formula & space group & theory & real dielectric function ε1(633 nm) & imaginary part of the relative permittivity at 633 nm \\
\hline
monoclinic Mg8Sn2Si & C2/m & DFT (r2SCAN) & 0.71 & 20 \\